DFT results

Q: What does DFT (PBEsol) give for orthorhombic perovskite CaCrO3 (remark: not the ground state)?
A: The unit-cell volume is 205.4 Å³ and the number of formula units Z is 4.

Task: estimate the DFT (r2SCAN) result for Heusler Ag2InLa.
Answer: unit cell volume 373.4 Å³ and number of atoms in the cell 16

Task: estimate the SevenNet-0 (machine-learned potential) result for CNb (P-6m2, No. 187).
Answer: conventional cell volume (2 atoms) 23.80 Å³

Task: estimate the AM05 result for CuHfMoTi (F-43m, No. 216).
Answer: unit cell volume (Z = 4) 252.0 Å³

Q: What does DFT (r2SCAN) give for HgTh2 (I4/mcm, No. 140)?
A: The volume of the conventional unit cell is 355.4 Å³ and the number of atoms in the cell is 12.

Q: What does RPBE give for CoPdSn4 (P4/mmm)?
A: The cell volume is 134.2 Å³, the number of formula units Z is 1 and the volume per atom is 22.37 Å³.

Q: What does r2SCANh give for CuTa3O8 (Ibam)?
A: The unit cell volume (48 atoms) is 530.9 Å³ and the volume per atom is 11.06 Å³.

Task: estimate the r2SCAN+U+rVV10 result for Cl7CsTi2 (P2/c, No. 13).
Answer: unit-cell volume 517.4 Å³, number of formula units Z 2 and volume per atom 25.87 Å³